Simulation summary

Crystal; Space group; Theory; Result
rubidium pentasulfide; P212121, #19; r2SCAN+rVV10; "mh* along a 3.9 m_e; b-axis hole mass mh,b 4.9 m_e; c-axis hole mass mh,c 35 m_e"
Al2Np2O5; P4/mmm, #123; r2SCAN; ab-plane hole mass 0.78 m_e
Hg(PF6)Cl; C2, #5; r2SCAN+rVV10; "mh* (⊥ ab plane) 1.8 m_e; mh* along a 11 m_e"
Ag2SeF6; C2/m, #12; r2SCAN; "b-axis hole mass mh,b 1.1 m_e; hole effective mass mh* at 10° from [100] 2.6 m_e; hole eff. mass (10° from ab-plane normal) 3.1 m_e"
MnPdAsO6; C2/c, #15; r2SCAN+U; "b-axis hole mass mh,b 1.4 m_e; hole effective mass at 9° from the c axis 2.0 m_e; hole effective mass at 9° from the normal to the bc plane 6.1 m_e"
C12H8O4Pb; C2/c, #15; r2SCAN+rVV10; "hole effective mass at 9° from the normal to the bc plane 4.6 m_e; b-axis hole mass mh,b 10 m_e; hole effective mass at 9° from the c axis 13 m_e"
CsCaTbBr6; P-31c, #163; r2SCAN+rVV10; "ab-plane hole mass 4.4 m_e; c-axis hole mass mh,c 7.8 m_e"
Bi3O3(PO4); C2/m, #12; r2SCAN; "b-axis hole mass mh,b 2.3 m_e; hole effective mass mh* at 5° from [100] 4.3 m_e; hole eff. mass (5° from ab-plane normal) 27 m_e"
C5H6O4Zn; P2/c, #13; r2SCAN+rVV10; "b-axis hole mass mh,b 4.5 m_e; hole eff. mass (18° from ab-plane normal) 6.8 m_e; hole effective mass mh* at 18° from [100] 14 m_e"
ordered Na0.5Li0.5FeSi2O6; C2, #5; r2SCAN+U; "b-axis hole mass mh,b 1.9 m_e; effective mass of holes at an angle of 11° to [10−1] 4.6 m_e; effective mass of holes at an angle of 23° to [101] 10 m_e"
AlH2Cl3; Cmcm, #63; r2SCAN+rVV10; "b-axis hole mass mh,b 1.8 m_e; c-axis hole mass mh,c 5.9 m_e; mh* along a 12 m_e"
CaYO2(O2); Cm, #8; r2SCAN; "hole effective mass mh* at 34° from [100] 3.3 m_e; b-axis hole mass mh,b 12 m_e; hole eff. mass (34° from ab-plane normal) 14 m_e"